Computed values

| crystal | space group | case | method | remark | net μ_spin per cell [Bohr magnetons] | largest local magnetic moment (spin contribution) [Bohr magnetons] |
|---|---|---|---|---|---|---|
| YSc₂InN₄ | I4̄m2 | C on the N site (C_N) (next to 1 In, 3 Sc and 2 Y), sublattice concentration 1/16 | PBE | doubtful | 0.479 | 0.141 |